Calculated properties

r²SCAN predicts that Ca4MgTe5 (Immm) has a d_max from Mg to its first coordination shell of 3.164 Å.

r²SCAN gives Mg₂CdHgS₂Se₂ (#25) ((010) biaxial strain, ε = +1.5%) a d_max from Mg to its first coordination shell of 2.574 Å and a perpendicular strain ε_⊥ along the (010) normal of -1.387 %.